Calculated properties

r²SCAN run on CsCdP3O9 [Pnma] finished: V_zz(Cs) = -6.91 ×10²¹ V/m², EFG asymmetry parameter η at the Cs site = 0.97, magnitude of e²qQ/h at the Cs site = 0.573 MHz, Cs NQR frequency ν_NQR (highest line) = 0.110 MHz, V_zz(Cd) = 1.14 ×10²¹ V/m², EFG asymmetry parameter η at the Cd site = 0.12
PET-MAD-S 1.6 (machine-learned potential) run on PdCd3 intermetallic [Fmmm] finished: mean atomic volume = 18.6 Å^3/atom